First-principles data

| compound | space group | method | remark | net magnetic moment [μB/formula unit] |
|---|---|---|---|---|
| CrNi3 | Pmmm, no. 47 | TASK | another spin order may be lower | 3.61 |
| Pb2InNbO6 | Imm2, no. 44 | HSE | - | 0.00 |
| tetragonal LaBiOS2 | - | r2SCAN+rVV10 | - | 0.00 |
| CsRbK2Ge9 | I4mm, no. 107 | r2SCANh | - | 0.00 |
| Ba2Cr3RuAs4 | C2/m, no. 12 | r²SCAN | - | 0.00 |
| W3MoC4 | P-6m2, no. 187 | r²SCAN | - | 0.00 |
| Ni2CoSe3 | P63/mcm, no. 193 | r2SCAN+rVV10 | - | 0.7 |
| MgHgIn4Se8 | P-4, no. 81 | r2SCAN+rVV10 | - | 0.00 |
| Am2O2(CN2) | P-3m1, no. 164 | r²SCAN | - | 0.00 |
| V2Se3 | P21/m, no. 11 | r²SCAN | - | 0.00 |
| Pb3Hg2Br6 | C2/m | r2SCAN+rVV10 | - | 0.00 |
| Rb3AgCu2Br8 | P-3m1, no. 164 | r2SCAN+rVV10 | - | 0.00 |